{"formula": "HfSiO4", "sg": "I41/amd", "xc": "r²SCAN", "computed E_g^dir [eV]": 6.32}